Calculated properties

| compound | space group | case | theory | result |
|---|---|---|---|---|
| C$_{18}$H$_{22}$N$_{2}$O$_{10}$ | P-1 | - | r2SCAN+rVV10 | nearest neighbours (H–O) 0.98 Å; nearest neighbours (H–N) 1.01 Å; nearest neighbours (C–H) 1.08 Å; nearest neighbours (C–O) 1.23 Å; nearest neighbours (C–C) 1.33 Å |
| BaSrAs2 | Cm | - | r2SCAN+rVV10 | mean Bader basin volume (Ba) 28.0 Å³; mean Bader basin volume (Sr) 21.1 Å³; mean Bader basin volume (As) 37.2 Å³ |
| GaAl$_{6}$P$_{6}$As | R3m | - | r²SCAN | lowest optical phonon at the zone centre (negative if imaginary) 49.83 cm⁻¹ |
| Au2HfIn | Fm-3m | (211) surface | PBEsol | surface energy 1.31 J/m² |
| ZnMo$_{2}$O$_{4}$ | P-1 | - | HSE06 | sizes of the largest moments within atomic spheres (Mo) 1.65 μB |
| MnGaPaO$_{5}$ | C2/c | - | HSE06 | calculated least direct gap 3.63 eV; calculated band gap with spin-orbit coupling 3.38 eV |
| LaMnSbO$_{6}$ | P312 | ε$_{biax}$ = +2% in the (0001) plane | mBEEF | net magnetic moment 0.33 μB per atom |
| La$_{2}$Ir$_{3}$AuGa$_{4}$ | P-4m2 | - | r²SCAN | nearest neighbours (Ir–Ga) 2.51 Å; nearest neighbours (Au–Ga) 2.56 Å; nearest neighbours (La–Ir) 3.23 Å |
| IrAlO$_{4}$ | I4$_{1}$md | - | HSE06 | density of states within about 0.4 eV of the Fermi level 0.161 states/eV per atom; shear modulus (Hill average) 134.6 GPa; Young's modulus (Hill average) 345.5 GPa; elastic constant C11 532.5 GPa; elastic constant C12 68.52 GPa; elastic constant C13 174.5 GPa |
| Ta$_{6}$Mo$_{5}$Ga | Immm | - | r²SCAN | states at Fermi level with spin-orbit coupling 0.57 per eV per atom |
| chalcopyrite MgGeSb$_{2}$ | - | hydrogen interstitial, Δμ at the growth limit of lowest defect ΔH$_{f}$ | r2SCAN+rVV10 with HSE06 band edges | formation energy with Fermi level in mid gap 1.66 eV |
| Hf$_{5}$Mn$_{4}$Rh | P4/mmm | - | r²SCAN | states at the Fermi level 0.71 per eV per atom |